Calculations on 1T-TaS2 (No. 164) with HSE06+D3(BJ) yield an average DOS within approximately ±0.4 eV of the Fermi level of 0.363 states/eV per atom.
Calculations on Fe3AlGe2 (No. 191) (spin-restricted) with r2SCAN meta-GGA yield an average DOS within approximately ±0.4 eV of the Fermi level of 1.530 states/eV per atom and a total energy with respect to the ferromagnetically initialised solution of 634.0 meV per Fe atom.
Calculations on Ti2NbMoCo4Al4 (No. 8) with vdW-DF2 yield an average DOS within approximately ±0.4 eV of the Fermi level of 0.791 states/eV per atom.
With GFN1-xTB (tight binding), we obtain for VW3Se8 (No. 44) an average DOS within approximately ±0.4 eV of the Fermi level of 0.415 states/eV per atom.
Calculations on W substituting for Zr (14-fold site) in Zr6IrTe2 (P31m) (1 in 18) with HSE06 hybrid DFT yield an average DOS within approximately ±0.4 eV of the Fermi level of 0.467 states/eV per atom.
With HSE06 hybrid DFT, we obtain for neutral oxygen in an interstitial position (O_i) in Ca2RhPt3 (No. 166) (24-atom host supercell) an average DOS within approximately ±0.4 eV of the Fermi level of 0.378 states/eV per atom.
Calculations on Sc3Hf2AlRh6 (No. 71) (-3.6% (010) biaxial strain) with DFT (PBEsol) yield an average DOS within approximately ±0.4 eV of the Fermi level of 0.502 states/eV per atom, an E_strain of 4.802 meV/atom and an avg. in-plane stress (+ = tension) of -2.447 GPa.
With mBEEF, we obtain for gallium on the aluminum site (Ga_Al) in L21 ScPd2Al (site fraction 1/8) an average DOS within approximately ±0.4 eV of the Fermi level of 0.466 states/eV per atom.
Calculations on molybdenum on the tin site (Mo_Sn) in orthorhombic Pd2Sn (site fraction 1/8) with DFT (PBEsol) yield an average DOS within approximately ±0.4 eV of the Fermi level of 0.535 states/eV per atom.
With DFT-LDA, we obtain for Y10FeNiTe8 (No. 83) an average DOS within approximately ±0.4 eV of the Fermi level of 0.685 states/eV per atom.
With rVV10, we obtain for ZrMo3S4Se2Te2 (No. 1) (remark: doubtful: it relaxed to a cell whose proportions differ from the given one's by over 8%) an average DOS within approximately ±0.4 eV of the Fermi level of 0.626 states/eV per atom and an energy of mixing ΔE_mix (reference states: Mo2S2SeTe and Zr2S2SeTe, both in space group Cm) of 53.48 meV/atom.
With vdW-DF2, we obtain for TiVO4 (No. 51) an average DOS within approximately ±0.4 eV of the Fermi level of 0.402 states/eV per atom, a spin polarization P close to the Fermi level of 82.93 % and a largest on-site spin moment of 0.961 μ_B.
With r2SCAN meta-GGA, we obtain for a neutral N vacancy (next to 4 Hf and 2 Nb) in HfNbN2 (Pbcm) (32-atom cell) an average DOS within approximately ±0.4 eV of the Fermi level of 0.314 states/eV per atom.
With DFT-LDA, we obtain for Mg3CdHfO6 (R3m) an average DOS within approximately ±0.4 eV of the Fermi level of 0.283 states/eV per atom.
Calculations on AuCuSn3 (P-1) with HSE06 hybrid DFT yield an average DOS within approximately ±0.4 eV of the Fermi level of 0.370 states/eV per atom.
Calculations on InBi (No. 216) with DFT-LDA yield an average DOS within approximately ±0.4 eV of the Fermi level of 0.123 states/eV per atom and a highest phonon frequency at q = 0 for the cell used in the calculation of 149.9 cm-1.